Calculated properties

Within r²SCAN, Ba2RuO3 (space group Immm) is found to have a largest spin moment within a sphere of 1.01 μB. Within r²SCAN, Sr2MnPd3Sb4 (space group P-4m2) is found to have a largest spin moment within a sphere of 4.09 μB. Within r²SCAN, Pd8V2Zr (space group C2/m) is found to have a largest spin moment within a sphere of 1.81 μB. ZnPdTi (space group Ama2) was studied in r²SCAN, where its largest spin moment within a sphere equals 0.60 μB. Within r2SCAN+U, orthoferrite FeYbO3 (space group Pnma) is found to have a largest spin moment within a sphere of 3.92 μB, a mean spin splitting in the top 1 eV of filled states of 0.012 eV, a mean spin splitting in the bottom 1 eV of empty states of 0.001 eV and a best other order less best altermagnet of 0.2 meV per magnetic atom. Within r2SCAN+U, Ni4Mo4O19 (space group P1) is found to have a largest spin moment within a sphere of 1.86 μB. Ni2CaO4 (space group C2/c) was studied in r2SCAN+U, where its largest spin moment within a sphere equals 1.00 μB, its mean spin splitting in the top 1 eV of filled states equals 0.071 eV, its mean spin splitting in the bottom 1 eV of empty states equals 0.086 eV and its best other order less best altermagnet equals 1.4 meV per magnetic atom. URu2Al10 (space group Cmcm) was studied in r²SCAN, where its largest spin moment within a sphere equals 2.44 μB.